## Sn5S2SeTe2 (C2/m)
HISS results
unit-cell volume: 557.0 Å³
number of atoms in the cell: 20

## tetragonal Sc5Ga2Si (I4/mcm, #140)
DFT (r2SCAN) results
unit-cell volume (Z = 4): 649.3 Å³
volume per atom: 20.29 Å³

## MgCdZn2O4 (P4/mmm)
MACE-MPA-0 (machine-learned potential) results
unit-cell volume: 88.29 Å³
number of atoms in the cell: 8

## tetragonal Ag7Ga (P4/mmm, #123)
DFT (r2SCAN) results
unit-cell volume: 136.8 Å³
number of formula units Z: 1

## tetragonal K2WCl6 (I4/mmm, #139)
DFT (r2SCAN) results
unit-cell volume: 484.7 Å³
number of formula units Z: 2

## rhombohedral AlGaMgO4 (R3m, #160)
DFT-PBEsol results
unit-cell volume (hexagonal axes, 21 atoms): 217.0 Å³

## tetragonal CoNi3Si8 (P4/mmm, #123)
DFT (LDA) results
unit-cell volume: 150.4 Å³
number of formula units Z: 1

## perovskite MgGeO3 (Pnma, #62)
DFT (r2SCAN) results
unit-cell volume (Z = 4): 183.4 Å³
volume per atom: 9.171 Å³

## orthorhombic NaAlO2 (Pbca, #61)
DFT (r2SCAN) results
unit-cell volume: 768.0 Å³
number of atoms in the cell: 64

## RhSbS (Pmn21)
DFT-PBEsol results
unit-cell volume (6 atoms): 112.3 Å³

## tetragonal Co5GaAl4 (P4/mmm, #123)
PET-OMat-S (machine-learned potential) results
unit-cell volume: 116.6 Å³
number of formula units Z: 1

## tetragonal BiGeSbTe4 (I-4m2, #119)
DFT (LDA) results
unit-cell volume (14 atoms): 440.7 Å³
volume per atom: 31.48 Å³

## cubic Mg3Ca (Pm-3m, #221)
DFT (r2SCAN) results
unit-cell volume: 108.1 Å³
number of atoms in the cell: 4

## hexagonal NbAs (P-6m2, #187)
r2SCAN+rVV10 results
unit-cell volume (2 atoms): 34.90 Å³
volume per atom: 17.45 Å³

## CuFeF5 (C2)
r2SCAN+U results
unit-cell volume: 331.0 Å³
number of formula units Z: 4

## hcp Au (P63/mmc, #194)
DFT-PBE results
unit-cell volume: 35.76 Å³
number of atoms in the cell: 2